Computed values

- CsLiNb2O6 (R3, rhombohedral): PBE cell volume V (hexagonal axes) 530.7 Å³, number of formula units Z 3
- Li8O3S (Pm-3m, cubic): PBEsol cell volume V 116.7 Å³, number of atoms in the cell 12
- GaSn (I-4m2, tetragonal): PBEsol cell volume V (4 atoms) 90.16 Å³
- Al4Ca3O9 (Cmm2, orthorhombic): HSE06 cell volume V 1206 Å³, number of atoms in the cell 96, volume per atom 12.56 Å³